{"compound": "Zr3Si4C7", "space_group": "No. 160", "method": "HSE06", "conventional cell volume (hexagonal axes, 42 atoms) [Å³]": 536.4}
{"compound": "La3CuO6", "space_group": "P2/m", "method": "MACE-MPA-0+D3(BJ) (machine-learned potential)", "conventional cell volume [Å³]": 149.1, "number of formula units Z": 1}
{"compound": "Al2NiRu", "space_group": "No. 225", "method": "r2SCAN", "conventional cell volume [Å³]": 200.3, "number of formula units Z": 4}
{"compound": "Nb3Sb", "space_group": "No. 223", "method": "PBE", "conventional cell volume (8 atoms) [Å³]": 148.2, "volume per atom [Å³]": 18.53}
{"compound": "Sn2Cd3SSe4", "space_group": "No. 160", "method": "r2SCAN", "conventional cell volume (hexagonal axes, 30 atoms) [Å³]": 930.7}
{"compound": "Ge3Si7", "space_group": "No. 8", "method": "PBE", "conventional cell volume [Å³]": 428.6, "number of atoms in the cell": 20}
{"compound": "NbOTe", "space_group": "No. 65", "method": "PBE", "conventional cell volume (Z = 4) [Å³]": 226.3, "volume per atom [Å³]": 18.85}
{"compound": "half-Heusler PtTiGe", "space_group": "No. 216", "method": "r2SCAN+rVV10", "conventional cell volume [Å³]": 209.4, "number of formula units Z": 4}
{"compound": "GaTa4Te4Se4", "space_group": "No. 216", "method": "r2SCAN", "conventional cell volume (52 atoms) [Å³]": 1317}
{"compound": "Pb3ZrO8", "space_group": "No. 21", "method": "SevenNet-l3i5 (machine-learned potential)", "conventional cell volume (24 atoms) [Å³]": 392.0, "volume per atom [Å³]": 16.33}
{"compound": "hexagonal Ga2S3", "space_group": "P61", "method": "r2SCAN", "conventional cell volume [Å³]": 660.3, "number of atoms in the cell": 30}
{"compound": "Ba2LaRuO6", "space_group": "R-3", "method": "HSE06", "remark": "not the ground state", "conventional cell volume (hexagonal axes, Z = 3) [Å³]": 465.6}
{"compound": "Bi4Zr5", "space_group": "No. 87", "method": "r2SCAN+rVV10", "conventional cell volume (18 atoms) [Å³]": 485.5}
{"compound": "chromium nitride", "space_group": "No. 139", "method": "BLYP", "conventional cell volume [Å³]": 37.08, "number of atoms in the cell": 4}
{"compound": "BSO4F", "space_group": "No. 143", "method": "r2SCAN", "conventional cell volume (7 atoms) [Å³]": 86.80}
{"compound": "Cr8Nb3Ta", "space_group": "No. 115", "method": "PET-OMat-S (machine-learned potential)", "conventional cell volume [Å³]": 167.5, "number of formula units Z": 1, "volume per atom [Å³]": 13.96}